Calculated properties

formula  space group  system  theory  electronic heat capacity coefficient γ [mJ/(mol K²)]  experiment
V$_4$C$_2$AsSe  P$\bar{6}$m2  -  PBEsol+DMFT  17.704  -
Hf2Ni2Sn  P42/mnm  (100) surface, 3.5 Å film  PBEsol+DMFT  16.935  -
VSCl  C2/m  -  PBEsol+DMFT  12.663  -
Rh$_6$PdPt  Cmmm  -  PBEsol+DMFT  36.256  -
K2NiF4-type Sr$_2$VO$_4$  -  -1% (100) biaxial strain  PBEsol+DMFT  34.258  -
Co$_2$Ni  I4$_1$/amd  -  PBEsol+DMFT  66.54  -
CrB2  R-3m  -  PBEsol+DMFT  3.531  CrB2 (P6/mmm): Sommerfeld coefficient 13.59 mJ/(mol K²)
CaCo$_5$  P6/mmm  shear strain of +2.4% between the [11$\bar{2}$0] and [1$\bar{1}$00] directions  PBEsol+DMFT  117.72  -
PtNi2  Cmcm  (001) surface, 9.2 Å film  PBEsol+DMFT  43.26  -
Co$_3$PtNi$_2$  P2/m  +2.25% axial strain along [010] at fixed cross-section  PBEsol+DMFT  122.70  -
SrCo4P3  P4/mmm  on the lattice of SrRh4P3  PBEsol+DMFT  23.816  -
pentaniobium trisilicide (Nb5Si3)  I4/mcm  -  PBEsol+DMFT  8.216  -
TiMoSe2Te2  P-6m2  -  PBEsol+DMFT  5.202  -
hexagonal vanadium diboride (VB2)  -  uniaxial strain ε = +3% along [0001]  PBEsol+DMFT  4.098  unstrained VB2 (P6/mmm): Sommerfeld coefficient 4.74 mJ/(mol K²)
TiMoGe$_4$  F222  -  PBEsol+DMFT  7.422  -
Zr$_7$Cr  Cmmm  cell parameters taken from Ta$_7$Cr  PBEsol+DMFT  24.248  -